Computed values

Crystal, Method, Remark, Result, experiment
tetragonal BaTiO3(100)/InSe(0001) [P-6m2] stack, r2SCAN+rVV10 with HSE06 band edges, -, valence offset (film less substrate) -1.53 eV; conduction offset (film less substrate) 0.66 eV, -
"MgCl2(0001)/Zn2SnO4(011) [spinel (111)] stack, fit 2", r2SCAN+rVV10 with HSE06 band edges, -, valence offset (film less substrate) -1.03 eV; conduction offset (film less substrate) 3.15 eV, -
Fm-3m PbSe(100) on P-3m1 HfS2(0001), r2SCAN+rVV10 with HSE06 band edges, -, valence offset (film less substrate) 1.69 eV, -
"I41/a SrZnF4(001) on P42/nmc ZrO2(001), fit 2", r2SCAN+rVV10 with HSE06 band edges, -, valence offset (film less substrate) -1.81 eV; conduction offset (film less substrate) 0.155 eV, -
BiFeO3(11-20)/SrTiO3(110) stack, r2SCAN+rVV10 with HSE06 band edges, -, valence offset (film less substrate) 0.44 eV; conduction offset (film less substrate) 0.48 eV, the interface of SrTiO3 with BiFeO3: valence band offset 1 eV (BiFeO3's edge is the higher)
Cmce Ba2PdF6(111) on Cmcm BaPdS2(010), r2SCAN+rVV10 with HSE06 band edges, -, valence offset (film less substrate) -2.48 eV; conduction offset (film less substrate) 0.34 eV, -
Fm-3m CaF2(110) on I-42d CuGaS2(110), r2SCAN+rVV10 with HSE06 band edges, -, valence offset (film less substrate) -4.82 eV; conduction offset (film less substrate) 2.49 eV, -
Lu2O3(100)/TbN(100) stack, r2SCAN+rVV10 with HSE06 band edges, 4f levels left out, valence offset (film less substrate) -2.77 eV; conduction offset (film less substrate) 2.22 eV, -
GaAs(110)/InGaP2(100) [zincblende (110)] stack, r2SCAN+rVV10, not checked against measurements, valence offset (film less substrate) 0.33 eV; conduction offset (film less substrate) -0.13 eV, "the interface of Ga0.5In0.5P with GaAs: conduction band offset 221 meV (Ga0.5In0.5P's edge is the higher, film, lattice-matched, from well depth fitted to low-temperature absorption spectrum, infrared intersubband absorption); the interface of In0.5Ga0.5P with GaAs: valence band offset 0.24 eV (in size, capacitance profiling)"
Fd-3m Ge(110) on I-42d CuInSe2(110), r2SCAN+rVV10 with HSE06 band edges, -, valence offset (film less substrate) 0.74 eV, "the interface of Ge with CuInSe2: valence band offset 0.48 eV (in size, amorphous Ge on fractured CuInSe2, staggered gaps, photoemission)"
SrSnO3(010)/CaS(100) stack, r2SCAN+rVV10 with HSE06 band edges, -, valence offset (film less substrate) -1.78 eV; conduction offset (film less substrate) -1.60 eV, -
cubic GaN(110)/YPtSb(110) stack, r2SCAN+rVV10 with HSE06 band edges, -, valence offset (film less substrate) -2.60 eV; conduction offset (film less substrate) -0.24 eV, -
F-43m GaN(110) on Pnma Ca3SiO(001), r2SCAN+rVV10 with HSE06 band edges, -, valence offset (film less substrate) -2.31 eV; conduction offset (film less substrate) 0.14 eV, -
Pmc21 ScAlN2(010) [wurtzite (10-10)] on R-3m KLaO2(10-14), r2SCAN+rVV10 with HSE06 band edges, -, valence offset (film less substrate) 1.79 eV; conduction offset (film less substrate) 0.87 eV, -
Pmc21 ScAlN2(010) [wurtzite (10-10)] on F-43m CdS(110), r2SCAN+rVV10 with HSE06 band edges, -, valence offset (film less substrate) 0.260 eV; conduction offset (film less substrate) 2.36 eV, -
Cmcm CaSO4(100) on P-3m1 Pd3P2S8(0001), r2SCAN+rVV10 with HSE06 band edges, -, valence offset (film less substrate) -1.40 eV; conduction offset (film less substrate) 4.30 eV, -